Calculated properties

Formula	Symmetry	Method	Result
Sn3IrF3	R3m	r2SCAN+rVV10	unit cell volume (hexagonal axes, Z = 3) 408.4 Å³
CsCl-type IrGa	Pm-3m	DFT-r2SCAN	unit cell volume 27.80 Å³; number of atoms in the cell 2